Computed values

## amorphous Si0.55Al0.45O1.06N0.476
r2SCAN+rVV10 results
remark: a learned potential made the glass
vibrational specific heat (harmonic, T = 100 K): 0.213 J/(g K)
vibrational specific heat (harmonic, T = 150 K): 0.375 J/(g K)
vibrational specific heat (harmonic, T = 200 K): 0.519 J/(g K)
vibrational specific heat (harmonic, T = 250 K): 0.641 J/(g K)
vibrational specific heat (harmonic, T = 300 K): 0.742 J/(g K)
vibrational specific heat (harmonic, T = 400 K): 0.889 J/(g K)

## tetragonal Sc3Ti3Ru2Al4 (I4/mmm, tetragonal)
optB86b-vdW results
remark: doubtful: it includes the strain energy of another functional's geometry
formation energy: -0.48 eV/atom